DFT results

Q: What does r2SCAN with spin–orbit coupling give for holes in AlSbO4 (Cmmm)?
A: The thermoelectric power (TEP) at 900 K with doping of 1e+18 per cubic centimetre is 685 uV/K, the thermoelectric power (TEP) at 900 K with doping of 1e+19 per cubic centimetre is 487 uV/K, the thermoelectric power (TEP) at 900 K with doping of 1e+20 per cubic centimetre is 293 uV/K and the thermoelectric power (TEP) at 900 K with doping of 1e+21 per cubic centimetre is 127 uV/K.

Task: estimate the r2SCAN meta-GGA result for Ni5CoY2 (R3m).
Answer: enthalpy of formation -0.28 eV/atom

Task: estimate the r2SCAN meta-GGA result for Ni9Mn2Sb (P4/mmm).
Answer: calculated E_gap 0.00 eV

Task: estimate the r2SCAN meta-GGA result for Nb15Ba2O32 (R-3) (remark: may be too low, without LO-TO splitting).
Answer: frequency of the highest phonon mode 787 cm⁻¹

Q: What does PET-OMAD-S (machine-learned potential) give for rhombohedral germanium monotelluride (+0.75% shear strain between [0001] and [1-100])?
A: The lowest Γ-point phonon frequency excluding acoustic modes (imaginary reported as negative) is 74.28 cm⁻¹.

Task: estimate the DFT (PBEsol) result for InTiLa2O6 (R-3).
Answer: magnetization M 0.10 μB per atom

Task: estimate the HSEsol result for a (10-10)-oriented Al2Fe3Ge surface (P6_3/mmc) (4.2 Å film).
Answer: DOS within ~0.2 eV of E_F 0.155 states/eV per atom, degree of spin polarisation around E_F 36.06 % and largest local spin magnetic moment μ_spin 2.921 μB

Q: What does DFT (PBEsol) give for RhIr2V (P4/mmm)?
A: The lowest Γ-point phonon frequency excluding acoustic modes (imaginary reported as negative) is 125.8 cm⁻¹.

Task: estimate the r2SCAN with the coupling to phonons result for Sc3ZrN3 (I-43m).
Answer: Sommerfeld coefficient γ (r2SCAN, SOC-corrected where applicable) 6.38 mJ/(mol K²)

Q: What does PBE0-1/3 give for Cd3ZnTe4 (Amm2) (+1.5% uniaxial strain along [100])?
A: The calculated E_g^dir is 2.741 eV, the E(ε) − E(0) is 1.076 meV atom⁻¹ and the σ (uniaxial, tension positive) is 0.686 GPa.

Task: estimate the r2SCAN with HSE06's shift result for amorphous Si38N36H26 at 2.553 g/cm³ (remark: a learned potential made the glass; this method failed a lab check: refractive index).
Answer: n (λ = 633 nm) 2.160

Q: What does r2SCAN meta-GGA give for InCuHo (P-62m)?
A: The CIE L* is 78, the CIE a* is -1, the CIELAB yellow-blue coordinate b* is 4 and the colour coordinate C* (CIELAB) is 4.

Task: estimate the DFT (PBEsol) result for Ti2LaSi2N (I4/mmm).
Answer: bulk elastic modulus 118 GPa

Task: estimate the r2SCAN meta-GGA result for Ga2Ag2Sr (I4/mmm).
Answer: D(E_F) 0.46 per eV per atom

Task: estimate the r2SCAN with HSE06 band edges result for the H_Si defect in elemental silicon.
Answer: zero-phonon transition energy for electron capture by the q = +1 defect 0.75 eV, relaxation energy E_rel (electron capture, initial charge +1) 0.18 eV, mean phonon energy E_ph for capture of an electron by the +1 charge state 54 meV, S (Huang–Rhys, lower bound) for e⁻ capture at q = +1 3.4, classical ΔE_b for nonradiative electron capture at charge +1 0.44 eV and emission peak energy for radiative electron capture in charge state +1 0.57 eV

Task: estimate the DFT (PBEsol) result for HfTi2GeO8 (Cmmm).
Answer: cell volume per atom 10.6 Å^3/atom

Q: What does r2SCAN meta-GGA give for CuIrHf4 (P4/mmm)?
A: The second-order elastic constant C11 is 220 GPa, the second-order elastic constant C12 is 112 GPa, the second-order elastic constant C13 is 116 GPa, the second-order elastic constant C33 is 193 GPa, the second-order elastic constant C44 is 79.3 GPa and the second-order elastic constant C66 is 65.5 GPa.

Task: estimate the r2SCAN meta-GGA result for A-type Y2O3 (P-3m1).
Answer: percentage change in lattice constant a for a volume change of 1% 0.23 and linear strain along c (%) per 1% increase in volume 0.55

Q: What does r2SCAN+rVV10 give for LaNi3PtGa6 (Amm2)?
A: The enthalpy of formation is -0.58 eV/atom.

Q: What does r2SCAN meta-GGA give for ZnTiHfN (Cmcm)?
A: The second-order elastic constant C44 is 101 GPa, the second-order elastic constant C55 is 119 GPa and the second-order elastic constant C66 is 129 GPa.

Q: What does optB86b-vdW give for Al2Ni2Ba (C2/m)?
A: The enthalpy of formation is -0.32 eV/atom.

Q: What does PBEsol+DMFT at 600 K with a fixed double counting give for Pd4TiSc3Sb4 (P-43m) (double counting: fixed, bands: pbesol, kelvin: 600)?
A: The minimum of the magnetic-ion character at the VBM and at the CBM (DMFT, 0 if gapless or if the gap is set by a wide band) is 0.00 %.

Q: What does DFT (PBEsol) give for AgRaSF (P4/nmm) (remark: doubtful)?
A: The static relative permittivity is 15.9.

Task: estimate the DD-r2SCANH result for the Sn_i^{0} defect in calcium tin oxide (P2_1/c) (40-atom cell).
Answer: calculated electronic gap between occupied and empty levels 2.723 eV

Task: estimate the r2SCAN with spin–orbit coupling result for free holes in lithium niobate-type magnesium metatitanate.
Answer: thermoelectric power (TEP) at 300 K with doping of 1e+18 per cubic centimetre 691 uV/K, thermoelectric power (TEP) at 300 K with doping of 1e+19 per cubic centimetre 493 uV/K, thermoelectric power (TEP) at 300 K with doping of 1e+20 per cubic centimetre 298 uV/K and thermoelectric power (TEP) at 300 K with doping of 1e+21 per cubic centimetre 128 uV/K

Q: What does r2SCAN+rVV10 give for CoSiTe4 (P2_1)?
A: The volumetric mass density is 6.42 g/cm^3, the energy relative to competing phases is 153 meV atom⁻¹, the energy of cohesion is 3.32 eV/atom and the DOS at E_F is 0.45 per eV per atom.

Q: What does r2SCAN meta-GGA give for GaPt2YSi (P4/nmm)?
A: The Y 4d partial density of states at the Fermi level per eV per Y atom is 0.66, the Pt 5d partial density of states at the Fermi level per eV per Pt atom is 0.36, the Ga 4s partial density of states at the Fermi level per eV per Ga atom is 0.027, the Ga 4p partial density of states at the Fermi level per eV per Ga atom is 0.31 and the Si 3p partial density of states at the Fermi level per eV per Si atom is 0.39.

Q: What does r2SCAN meta-GGA give for Ba2BiTaO6 (R-3)?
A: The cell volume per atom is 15.8 Å^3/atom.

Q: What does r2SCAN+rVV10 give for La2SiN2S2 (C2/c)?
A: The magnetization M is 0.00 μB per atom.

Task: estimate the r2SCAN+rVV10 result for Pb3GeSe4 (R-3m).
Answer: calculated E_gap 0.00 eV

Task: estimate the r2SCAN meta-GGA result for Co12DyB6 (R-3m).
Answer: shear modulus μ 118 GPa, Young's modulus (Y) 299 GPa, Poisson's ratio 0.27, volumetric mass density 8.39 g/cm^3, bulk modulus B 218 GPa and universal anisotropic index 0.25

Q: What does r2SCAN+U shifted to the HSE06 gap give for VInLi2F6 (P1)?
A: The optical absorption edge at 1 μm⁻¹ (direct transitions only) is 3.39 eV, the calculated absorption onset relative to the band gap is 0.13 eV, the optical absorption edge at 10 μm⁻¹ (direct transitions only) is 6.08 eV, the direct-transition absorption coefficient α(589 nm) is 0.00 per μm and the theoretical maximum power conversion efficiency of a 0.5 μm thick solar cell from direct absorption is 0.5 %.